SrAu2GaSn (space group I-4m2) / PET-MAD-S 1.6 (machine-learned potential) / E<sub>f</sub> -0.57 eV/atom
jalpaite Ag<sub>3</sub>CuS<sub>2</sub>, geometry optimized with r2SCAN / LC-ωPBE / calculated energy band gap 5.63 eV [measured: optical gap 1.05 eV (jalpaite, I41/amd, optical reflectance)]
ZrPtCuSn (space group F-43m, #216) / PBEsol / lowest zone-center optical phonon frequency (negative if imaginary) 94.51 cm-1
FeRh4Zn2Ga (space group P4/mmm) / r2SCAN / Fe-3d N(E<sub>F</sub>) per eV per Fe atom 0.27 / Rh-4d N(E<sub>F</sub>) per eV per Rh atom 0.46 / Zn-3d N(E<sub>F</sub>) per eV per Zn atom 0.012 / Ga-4s N(E<sub>F</sub>) per eV per Ga atom 0.028 / Ga-4p N(E<sub>F</sub>) per eV per Ga atom 0.12